Simulation summary

## AlCr₃VS₈ in R3m, no. 160
r²SCAN results
highest phonon frequency ω_max: 458 cm-1
highest longitudinal-optic mode frequency at the Brillouin zone centre: 451 cm-1
first moment of the normalized phonon density of states: 261 cm-1
Debye temperature from the mean phonon frequency: 500 K
largest frequency gap in the phonon band structure: 11 cm-1
zero-point vibrational energy: 48.5 meV per atom

## TlSmW₂O₈ in C2/c, no. 15
r²SCAN results
highest phonon frequency ω_max: 937 cm-1
highest longitudinal-optic mode frequency at the Brillouin zone centre: 934 cm-1
first moment of the normalized phonon density of states: 353 cm-1
Debye temperature from the mean phonon frequency: 678 K
largest frequency gap in the phonon band structure: 74 cm-1
zero-point vibrational energy: 65.7 meV per atom

## EuHBr in P4/nmm
r²SCAN results
highest phonon frequency ω_max: 1013 cm-1
highest longitudinal-optic mode frequency at the Brillouin zone centre: 1013 cm-1
first moment of the normalized phonon density of states: 349 cm-1
Debye temperature from the mean phonon frequency: 670 K
largest frequency gap in the phonon band structure: 644 cm-1
zero-point vibrational energy: 64.9 meV per atom

## Co3MnSe4 in P-43m
r²SCAN results
remark: may be too low, without LO-TO splitting
highest phonon frequency ω_max: 277 cm-1

## La₃BS₆ in Cmc2₁, no. 36
r²SCAN results
highest phonon frequency ω_max: 589 cm-1
first moment of the normalized phonon density of states: 222 cm-1
Debye temperature from the mean phonon frequency: 427 K
largest frequency gap in the phonon band structure: 158 cm-1
zero-point vibrational energy: 41.4 meV per atom
gravimetric heat capacity at constant volume (298 K): 0.357 J/(g K)

## Ba3Ti2O7 in Fmm2
r²SCAN results
highest phonon frequency ω_max: 754 cm-1
highest longitudinal-optic mode frequency at the Brillouin zone centre: 657 cm-1
first moment of the normalized phonon density of states: 296 cm-1
Debye temperature from the mean phonon frequency: 568 K
largest frequency gap in the phonon band structure: 11 cm-1
zero-point vibrational energy: 55.1 meV per atom

## MnGa₂TeSe₃ in P1, no. 1
r2SCAN+rVV10 results
highest phonon frequency ω_max: 263 cm-1
highest longitudinal-optic mode frequency at the Brillouin zone centre: 263 cm-1
first moment of the normalized phonon density of states: 151 cm-1
Debye temperature from the mean phonon frequency: 289 K
largest frequency gap in the phonon band structure: 9 cm-1
zero-point vibrational energy: 28.0 meV per atom

## AlB12C2 in Cm
r²SCAN results
remark: may be too low, without LO-TO splitting
highest phonon frequency ω_max: 1194 cm-1

## Ba₂Cu₂O₃ in C2/m, no. 12
r²SCAN results
highest phonon frequency ω_max: 802 cm-1
highest longitudinal-optic mode frequency at the Brillouin zone centre: 802 cm-1
first moment of the normalized phonon density of states: 228 cm-1
Debye temperature from the mean phonon frequency: 437 K
largest frequency gap in the phonon band structure: 269 cm-1
zero-point vibrational energy: 42.4 meV per atom

## Ta₂Te in P4/nmm, no. 129
r2SCAN+rVV10 results
highest phonon frequency ω_max: 188 cm-1
first moment of the normalized phonon density of states: 125 cm-1
Debye temperature from the mean phonon frequency: 241 K
largest frequency gap in the phonon band structure: 0 cm-1
zero-point vibrational energy: 23.3 meV per atom
gravimetric heat capacity at constant volume (298 K): 0.148 J/(g K)

## Sc₃GaC in Pm3̄m, no. 221
r²SCAN results
remark: may be too low, without LO-TO splitting
highest phonon frequency ω_max: 602 cm-1

## manganese gallium oxide (MnGa₂O₄) in I4̄, no. 82
r2SCAN+U results
highest phonon frequency ω_max: 748 cm-1
highest longitudinal-optic mode frequency at the Brillouin zone centre: 740 cm-1
first moment of the normalized phonon density of states: 365 cm-1
Debye temperature from the mean phonon frequency: 700 K
largest frequency gap in the phonon band structure: 100 cm-1
zero-point vibrational energy: 67.9 meV per atom

## zircon-type samarium orthovanadate
r²SCAN results
highest phonon frequency ω_max: 962 cm-1
highest longitudinal-optic mode frequency at the Brillouin zone centre: 960 cm-1
first moment of the normalized phonon density of states: 381 cm-1
Debye temperature from the mean phonon frequency: 732 K
largest frequency gap in the phonon band structure: 266 cm-1
zero-point vibrational energy: 70.9 meV per atom

## ordered Ba₀.₅Ca₀.₅AgP in P3̄m1, no. 164
r²SCAN results
highest phonon frequency ω_max: 291 cm-1
highest longitudinal-optic mode frequency at the Brillouin zone centre: 274 cm-1
first moment of the normalized phonon density of states: 143 cm-1
Debye temperature from the mean phonon frequency: 275 K
largest frequency gap in the phonon band structure: 0 cm-1
zero-point vibrational energy: 26.7 meV per atom

## ordered InAs₀.₇₅P₀.₂₅ in P4̄3m, no. 215
r2SCAN+rVV10 results
highest phonon frequency ω_max: 317 cm-1
highest longitudinal-optic mode frequency at the Brillouin zone centre: 314 cm-1
first moment of the normalized phonon density of states: 162 cm-1
Debye temperature from the mean phonon frequency: 310 K
largest frequency gap in the phonon band structure: 71 cm-1
zero-point vibrational energy: 30.0 meV per atom

## LaTaN₃ in Cm, no. 8
r²SCAN results
highest phonon frequency ω_max: 875 cm-1
highest longitudinal-optic mode frequency at the Brillouin zone centre: 869 cm-1
first moment of the normalized phonon density of states: 363 cm-1
Debye temperature from the mean phonon frequency: 696 K
largest frequency gap in the phonon band structure: 18 cm-1
zero-point vibrational energy: 67.5 meV per atom

## ditantalum pentoxide (Ta₂O₅) in Cmcm, no. 63
r²SCAN results
highest phonon frequency ω_max: 931 cm-1
highest longitudinal-optic mode frequency at the Brillouin zone centre: 931 cm-1
first moment of the normalized phonon density of states: 387 cm-1
Debye temperature from the mean phonon frequency: 742 K
largest frequency gap in the phonon band structure: 0 cm-1
zero-point vibrational energy: 71.9 meV per atom

## Ni3GeSe2S2 in C2
r²SCAN results
remark: may be too low, without LO-TO splitting
highest phonon frequency ω_max: 354 cm-1

## Sc2CrIrO8 in Cmmm
r²SCAN results
remark: has imaginary modes; may be too low, without LO-TO splitting
highest phonon frequency ω_max: 807 cm-1

## RbLiLa2Se4 in Cmcm
r2SCAN+rVV10 results
highest phonon frequency ω_max: 394 cm-1
first moment of the normalized phonon density of states: 140 cm-1
Debye temperature from the mean phonon frequency: 268 K
largest frequency gap in the phonon band structure: 104 cm-1
zero-point vibrational energy: 26.0 meV per atom
gravimetric heat capacity at constant volume (298 K): 0.277 J/(g K)

## BeIn₂Se₄ in I4̄2m, no. 121
r2SCAN+rVV10 results
highest phonon frequency ω_max: 499 cm-1
highest longitudinal-optic mode frequency at the Brillouin zone centre: 495 cm-1
first moment of the normalized phonon density of states: 184 cm-1
Debye temperature from the mean phonon frequency: 354 K
largest frequency gap in the phonon band structure: 149 cm-1
zero-point vibrational energy: 34.3 meV per atom

## ordered Fe₃Ge₀.₅Si₀.₅ in P4/mmm, no. 123
r²SCAN results
highest phonon frequency ω_max: 351 cm-1
first moment of the normalized phonon density of states: 214 cm-1
Debye temperature from the mean phonon frequency: 410 K
largest frequency gap in the phonon band structure: 0 cm-1
zero-point vibrational energy: 39.8 meV per atom
gravimetric heat capacity at constant volume (298 K): 0.415 J/(g K)

## strontium tantalum oxynitride (SrTaO₂N) in Cc, no. 9
r²SCAN results
highest phonon frequency ω_max: 1017 cm-1
highest longitudinal-optic mode frequency at the Brillouin zone centre: 1017 cm-1
first moment of the normalized phonon density of states: 323 cm-1
Debye temperature from the mean phonon frequency: 619 K
zero-point vibrational energy: 60.0 meV per atom

## FeSi-type ruthenium monosilicide
r²SCAN results
highest phonon frequency ω_max: 480 cm-1
highest longitudinal-optic mode frequency at the Brillouin zone centre: 466 cm-1
first moment of the normalized phonon density of states: 271 cm-1
Debye temperature from the mean phonon frequency: 519 K
largest frequency gap in the phonon band structure: 53 cm-1
zero-point vibrational energy: 50.3 meV per atom